DFT results

Task: estimate the r2SCAN + spin-orbit coupling result for electrons in Ba2LuBiO6 (space group R-3).
Answer: peak τ-scaled power factor σS²/τ at room temperature under the constraint abs(S) ≥ 100 μV K⁻¹ 2.5 ×10¹⁰ W/(m K² s) and peak τ-scaled power factor σS²/τ at 600 K under the constraint abs(S) ≥ 100 μV K⁻¹ 22 ×10¹⁰ W/(m K² s)

Task: estimate the HSE06 + spin-orbit coupling result for holes in orthorhombic Sc2TeSe2 (space group Immm).
Answer: peak thermoelectric power factor per relaxation time at room temperature 7.3 ×10¹⁰ W/(m K² s), peak thermoelectric power factor per relaxation time at 600 K 20 ×10¹⁰ W/(m K² s) and peak thermoelectric power factor per relaxation time at 900 K 34 ×10¹⁰ W/(m K² s)

Task: estimate the HSE06 + spin-orbit coupling result for electrons in orthorhombic CaTiS3 (space group Pnma).
Answer: peak thermoelectric power factor per relaxation time at room temperature 24 ×10¹⁰ W/(m K² s), peak thermoelectric power factor per relaxation time at 600 K 52 ×10¹⁰ W/(m K² s) and peak thermoelectric power factor per relaxation time at 900 K 77 ×10¹⁰ W/(m K² s)

Q: What does HSE06 give for holes in double perovskite Sr2NdTaO6 (remark: The holes are so heavy that they may hop rather than move in bands, which the calculation assumes)?
A: The peak thermoelectric power factor per relaxation time at room temperature is 17 ×10¹⁰ W/(m K² s), the peak thermoelectric power factor per relaxation time at 600 K is 21 ×10¹⁰ W/(m K² s) and the peak thermoelectric power factor per relaxation time at 900 K is 23 ×10¹⁰ W/(m K² s).